DFT results

VSnS$_{4}$(001) surface [P2$_{1}$/c, #14], 9.3 Å film; hybrid DFT (HSE06); total magnetic moment per atom: 0.2 μB per atom